{"formula": "cubic MgSiZn", "sg": "#216", "xc": "DFT (r2SCAN)", "volume of the conventional unit cell [Å³]": 211.3, "number of atoms in the cell": 12, "volume per atom [Å³]": 17.61}
{"formula": "KAu2Sb", "sg": "P4/nmm", "xc": "r2SCAN+rVV10", "cell volume (8 atoms) [Å³]": 224.6}
{"formula": "Ti5V2O13", "sg": "P-1", "xc": "r2SCAN+U", "unit cell volume (Z = 2) [Å³]": 418.4}
{"formula": "trigonal Ge2S3Sn", "sg": "#156", "xc": "DFT (r2SCAN)", "unit cell volume [Å³]": 162.1, "number of formula units Z": 1}
{"formula": "hexagonal BPt3", "sg": "#182", "xc": "PET-OMAD-S (machine-learned potential)", "conventional cell volume (Z = 2) [Å³]": 107.6}
{"formula": "tetragonal GeLi2PbS4", "sg": "#121", "xc": "PET-OMat-S (machine-learned potential)", "unit-cell volume [Å³]": 341.8, "number of atoms in the cell": 16}
{"formula": "Mg2PAs3", "sg": "Cmc21", "xc": "DFT (PBEsol)", "unit cell volume [Å³]": 582.1, "number of formula units Z": 4}
{"formula": "cubic Al2F6Hg", "sg": "#227", "xc": "DFT (r2SCAN)", "unit cell volume (72 atoms) [Å³]": 931.0}
{"formula": "rhombohedral Al2CoNi", "sg": "#160", "xc": "DFT (PBE)", "cell volume (hexagonal axes) [Å³]": 156.3, "number of atoms in the cell": 12}
{"formula": "tetragonal Al2Co3Ta", "sg": "#123", "xc": "TM", "cell volume [Å³]": 72.36, "number of atoms in the cell": 6}
{"formula": "monoclinic N2O11Sr2Ti6", "sg": "#8", "xc": "DFT (r2SCAN)", "conventional cell volume [Å³]": 520.8, "number of atoms in the cell": 42, "volume per atom [Å³]": 12.40}
{"formula": "trigonal Ag5O3Zr", "sg": "#157", "xc": "DFT (PBEsol)", "unit cell volume [Å³]": 133.1, "number of formula units Z": 1}
{"formula": "trigonal Cu2IrMg3", "sg": "#164", "xc": "r2SCAN+SOC", "volume of the conventional unit cell [Å³]": 179.6, "number of atoms in the cell": 12}
{"formula": "cubic Sr2NCl (strontium nitride chloride)", "sg": "#227", "xc": "hybrid DFT (HSE06)", "unit-cell volume (64 atoms) [Å³]": 1465, "volume per atom [Å³]": 22.89}
{"formula": "rhombohedral O3SSn2", "sg": "#166", "xc": "MACE-MPA-0 (machine-learned potential)", "unit cell volume (hexagonal axes) [Å³]": 615.2, "number of atoms in the cell": 36}
{"formula": "monoclinic Cl5CuNp", "sg": "#15", "xc": "r2SCAN+rVV10", "conventional cell volume [Å³]": 787.1, "number of atoms in the cell": 28}
{"formula": "AlO(NO3)", "sg": "Pbca", "xc": "r2SCAN+rVV10", "cell volume V (Z = 8) [Å³]": 542.4}
{"formula": "Al16O23", "sg": "C2", "xc": "r2SCAN+rVV10", "unit cell volume [Å³]": 673.9, "number of formula units Z": 2}
{"formula": "tetragonal ZnZr2", "sg": "#139", "xc": "PET-MAD-S 1.6 (machine-learned potential)", "unit-cell volume [Å³]": 122.2, "number of atoms in the cell": 6}
{"formula": "trigonal HfPtS2Se2", "sg": "#156", "xc": "PBE+D3(BJ)", "unit cell volume (12 atoms) [Å³]": 259.9}
{"formula": "tetragonal AlRe2", "sg": "#139", "xc": "DFT (PBEsol)", "unit cell volume (6 atoms) [Å³]": 84.60, "volume per atom [Å³]": 14.10}
{"formula": "monoclinic AlLaSe2", "sg": "#11", "xc": "DFT (r2SCAN)", "conventional cell volume (Z = 2) [Å³]": 196.3}
{"formula": "tetragonal RuSc2Zn4", "sg": "#129", "xc": "PET-OMat-S (machine-learned potential)", "unit cell volume (Z = 2) [Å³]": 231.4, "volume per atom [Å³]": 16.53}
{"formula": "tetragonal AuCs5Te2", "sg": "#129", "xc": "DFT (PBE)", "cell volume (16 atoms) [Å³]": 900.6, "volume per atom [Å³]": 56.29}
{"formula": "orthorhombic As4AuBa4LiPt2", "sg": "#44", "xc": "PET-MAD-S 1.6 (machine-learned potential)", "unit cell volume (24 atoms) [Å³]": 635.1}
{"formula": "BaCo2Ge2", "sg": "I4/mmm", "xc": "DFT (PBEsol)", "conventional cell volume (10 atoms) [Å³]": 188.1}
{"formula": "hexagonal Sc8Te", "sg": "#189", "xc": "DFT (r2SCAN)", "cell volume V (9 atoms) [Å³]": 220.0}
{"formula": "tetragonal PbPt5Si", "sg": "#123", "xc": "DFT (r2SCAN)", "volume of the conventional unit cell (Z = 1) [Å³]": 115.1}
{"formula": "rhombohedral SbBr3 (antimony(III) bromide)", "sg": "#146", "xc": "r2SCAN+D3", "unit cell volume (hexagonal axes, 48 atoms) [Å³]": 1731, "volume per atom [Å³]": 36.07}
{"formula": "DyH2Cl", "sg": "P-3m1", "xc": "r2SCAN+rVV10", "conventional cell volume (8 atoms) [Å³]": 114.2, "volume per atom [Å³]": 14.28}
{"formula": "cotunnite-type calcium dihydride", "xc": "optB88-vdW", "unit cell volume [Å³]": 139.8, "number of atoms in the cell": 12}
{"formula": "rhombohedral Pd2Si2TiZr", "sg": "#160", "xc": "hybrid DFT (HSE06)", "unit cell volume (hexagonal axes) [Å³]": 314.7, "number of formula units Z": 3}